Simulation summary

compound	symmetry	case	method	remark	result	expt.
LuScTi4Co6 intermetallic	#139	-	GGA-PBEsol	-	lowest optical-branch frequency at the BZ center (negative for an imaginary mode) 80.63 cm⁻¹	-
karrooite (MgTi2O5)	-	-	GGA-PBEsol	-	lowest optical-branch frequency at the BZ center (negative for an imaginary mode) 115.5 cm⁻¹; average lattice thermal conductivity at 300 K 8.710 W/(m·K); Tr(κL)/3 at 300 K with zero isotopic mass variance 8.743 W/(m·K)	-
Mg2CdP2	P3m1	-	GGA-PBEsol	-	lowest optical-branch frequency at the BZ center (negative for an imaginary mode) 113.1 cm⁻¹	-
BaAuInGa2 intermetallic	#44	-	GGA-PBEsol	-	lowest optical-branch frequency at the BZ center (negative for an imaginary mode) 56.82 cm⁻¹; EPC constant λ 0.522; electronic MFP λe (T = 300 K) 7.206 nm	-
KGaSi	P63/mmc	-	DFT-LDA	-	lowest optical-branch frequency at the BZ center (negative for an imaginary mode) 52.48 cm⁻¹	-
LuHBr2	#194	-	HSE06+D3	-	lowest optical-branch frequency at the BZ center (negative for an imaginary mode) 12.27 cm⁻¹	-
HfAu6Ga	P4/mmm	-	PET-OMat-S (machine-learned potential)	doubtful: it relaxed to a cell whose proportions differ from the given one's by over 8%	lowest optical-branch frequency at the BZ center (negative for an imaginary mode) -36.12 cm⁻¹	-
Fr2CdH4 (francium cadmium hydride)	#139	[001]–[110] shear strain: +3.6%	PET-MAD-S 1.6+D3(BJ) (machine-learned potential)	doubtful: it relaxed to a cell whose proportions differ from the given one's by over 8%	lowest optical-branch frequency at the BZ center (negative for an imaginary mode) -62.34 cm⁻¹	-
Ti2CuGe (titanium copper germanide)	#123	with the lattice vectors of Ti2CuSn	HSE	-	lowest optical-branch frequency at the BZ center (negative for an imaginary mode) 110.3 cm⁻¹	-
Hf2NiSi2 (hafnium nickel silicide)	#71	with the lattice vectors of Hf2PdSi2	HSE	-	lowest optical-branch frequency at the BZ center (negative for an imaginary mode) 117.2 cm⁻¹	-
hexagonal HfB2	-	+2% uniaxial strain parallel to [1-100]	r²SCAN	-	lowest optical-branch frequency at the BZ center (negative for an imaginary mode) 432.3 cm⁻¹	-
InGa5As3Sb3	#156	+2.4% equibiaxial strain in (0001)	N12	-	lowest optical-branch frequency at the BZ center (negative for an imaginary mode) 33.87 cm⁻¹	-
EuAg2Si2 (europium silver silicide)	#139	-	HSE	-	lowest optical-branch frequency at the BZ center (negative for an imaginary mode) 95.03 cm⁻¹	-
double perovskite NaLa2TaO6	-	[010]–[100] shear strain: +2.25%	GGA-PBEsol	-	lowest optical-branch frequency at the BZ center (negative for an imaginary mode) 57.15 cm⁻¹	-
AgCNS	Pnnm	-	r²SCAN	-	lowest optical-branch frequency at the BZ center (negative for an imaginary mode) 12.95 cm⁻¹	-
AlVO4	F-43m	+2% biaxial strain in the (001) plane, other dimensions held	r²SCAN	-	lowest optical-branch frequency at the BZ center (negative for an imaginary mode) 105.5 cm⁻¹	-
pyrochlore Sc2Si2O7	-	8 GPa	PET-OMAD-S+D3(BJ) (machine-learned potential)	-	lowest optical-branch frequency at the BZ center (negative for an imaginary mode) 97.84 cm⁻¹	-
Y2CuAgSn intermetallic	#38	2 GPa	HSE	-	lowest optical-branch frequency at the BZ center (negative for an imaginary mode) 72.64 cm⁻¹	-
wurtzite-derived ZnSiN2	-	-	GGA-PBEsol	-	lowest optical-branch frequency at the BZ center (negative for an imaginary mode) 141.2 cm⁻¹; average ε∞ 5.200; zero-frequency electronic refractive index (directional average) 2.280	ZnSiN2 (Pna21): refractive index = 2.179 (film, at 676.4 nm, in the basal plane, TE min guided mode, assumed to be n_x)
Ti2MnB6 (titanium manganese boride)	#166	-	r²SCAN	-	lowest optical-branch frequency at the BZ center (negative for an imaginary mode) 212.7 cm⁻¹	-
Ga5N3As2	#160	+1% equibiaxial strain in (10-10)	CHGNet 0.3.0 (machine-learned potential)	-	lowest optical-branch frequency at the BZ center (negative for an imaginary mode) 32.00 cm⁻¹	-
NaRb4NBr2	#166	-	MACE-MPA-0 (machine-learned potential)	doubtful: it relaxed to a cell whose proportions differ from the given one's by over 8%	lowest optical-branch frequency at the BZ center (negative for an imaginary mode) 35.22 cm⁻¹	-
Hg2STe	#156	-	r²SCAN	-	lowest optical-branch frequency at the BZ center (negative for an imaginary mode) 14.28 cm⁻¹	-
Ga2Si2O7	#12	-	r2SCAN+D3(BJ)	-	lowest optical-branch frequency at the BZ center (negative for an imaginary mode) 98.17 cm⁻¹; average ε∞ 3.214; zero-frequency electronic refractive index (directional average) 1.793	-